Computed values

Task: estimate the r2SCAN result for Rb₃CaF₆ (#2).
Answer: distance to the valence top of the other spin 0.03 eV